| Formula | Space group | Functional | Highest phonon energy [meV] |
|---|---|---|---|
| La₂Ni₂GeAs | P6̄m2, #187 | r2SCAN | 30 |
| HfRuPtZn | F-43m | PBEsol+SOC | 27 |
| Ba2PtIrN2 | Pmmm | PBEsol+SOC | 110 |
| Ir₂ZrIn | I4/mmm, #139 | PBEsol+SOC | 31 |
| MgB | R-3m | r2SCAN | 100 |
| Sc₃Zn₃N | Fd3̄m, #227 | r2SCAN | 57 |